Within r²SCAN+rVV10, Sb2TeSe2 (0001) [R3m] on AlF3 (01-12) [R-3c] is found to have a work of separation of 0.20 J/m² and a shortest distance across of 3.12 Å.
Ta2W2Ti (C2/m) was studied in r²SCAN, where its calculated band gap equals 0.00 eV.